First-principles data

MgRuPt6 (C2/m) by r²SCAN -> heat of formation -0.3 eV per atom
S$_{10}$Ta$_4$Ti (R3m) by r²SCAN+rVV10 -> Bader volume averaged over Ti sites 9.0 Å^3, Bader volume averaged over Ta sites 12.6 Å^3, Bader volume averaged over S sites 23.4 Å^3
Ni$_2$Te (P6$_3$/mmc) by PBEsol -> heat of formation 0.0 eV per atom
a-Si$_{0.54}$K$_{0.3}$P$_{0.16}$O$_{1.63}$ by r²SCAN+rVV10 (remark: a learned potential made the glass; this method failed its lab check; its conductivities tend to be low) -> thermal conductivity at 100 K from Allen-Feldman theory 0.333 W/m·K, thermal conductivity at 150 K from Allen-Feldman theory 0.422 W/m·K, thermal conductivity at 200 K from Allen-Feldman theory 0.483 W/m·K, thermal conductivity at 250 K from Allen-Feldman theory 0.528 W/m·K, thermal conductivity at 400 K from Allen-Feldman theory 0.611 W/m·K, thermal conductivity at 500 K from Allen-Feldman theory 0.644 W/m·K
Al$_5$Sb$_3$Se$_3$ (Pmm2), uniaxially strained by +2.4% along [010] by PBEsol -> m$_e$* 0.19 m0
Hf2ZrRh4Si4 (Immm) by r²SCAN -> absorption cross section per particle volume (C$_{abs}$/V) for a small sphere immersed in water, 400 to 700 nm 13 μm²/μm³, absorption cross section per particle volume (C$_{abs}$/V) for a small sphere immersed in water, 700 to 1350 nm 5.0 μm²/μm³
zinc-blende SeZn, Ti-on-Zn substitution by DD-RSH-CAM -> lattice relaxation energy for hole capture by the 0 charge state 0.35 eV, mean phonon energy of the q → q + 1 hole-capture transition with q = 0 26 meV
HgCdTe2 (P-4m2) by HSE06+SOC -> thermopower of the undoped material at 300 K assuming DOS-proportional scattering -720 μV K⁻¹, thermopower of the undoped material at 600 K assuming DOS-proportional scattering -345 μV K⁻¹, thermopower of the undoped material at 900 K assuming DOS-proportional scattering -225 μV K⁻¹